Calculated properties

Ti2NbRu intermetallic (P4/mmm, No. 123) by r2SCAN meta-GGA => computed band gap 0.00 eV